GaAl₃P₃Sb (Pmm2) | DFT-PBEsol | unit cell volume: 178.5 Å³ | number of formula units Z: 1
Ba₂La₂NbAs₅ (P-1) | DFT-r2SCAN | volume of the conventional unit cell: 599.2 Å³ | number of formula units Z: 2
Zn₂P₂S₆ (C2/m) | revPBE (remark: it relaxed far from the starting structure) | volume of the unit cell: 576.8 Å³ | number of atoms in the cell: 20
CoMnFe₂O₆ (Ibca) | r²SCAN+U | volume of the conventional unit cell (80 atoms): 816.8 Å³
La2H5 (P4/mmm) | DFT-r2SCAN | volume of the conventional unit cell: 88.55 Å³ | number of atoms in the cell: 7 | volume per atom: 12.65 Å³
CuNCO (P2₁/m) | SevenNet-l3i5+D3(BJ) (machine-learned potential) | volume of the unit cell: 103.7 Å³ | number of formula units Z: 2 | volume per atom: 12.96 Å³
CoNi7B4 (Amm2) | DFT-PBEsol | unit cell volume (24 atoms): 203.2 Å³
NaNCO (R3m) | WC | unit cell volume (hexagonal axes, Z = 3): 172.2 Å³